formula	space group	case	method	density of states N(E) averaged over approximately E_F ± 0.2 eV [states/eV per atom]
Hf8NiPd	P4/mmm	+2% uniaxial strain along [110]	optB88-vdW	1.046
tetragonal Ti₄W₅	I4/mmm, #139	+3.6% axial strain in the [100] direction	vdW-DF-cx	1.222